Ca2Pt4Sb3Zn [P-4m2] / r2SCAN / occupation n_5d per Pt atom: 9.2 / normalized first moment of the occupied Pt 5d projected density of states about EF: -3.67 eV / occupation n_3d per Zn atom: 10 / normalized first moment of the occupied Zn 3d projected density of states about EF: -7.50 eV / occupation n_5s per Sb atom: 1.7 / normalized first moment of the occupied Sb 5s projected density of states about EF: -10.41 eV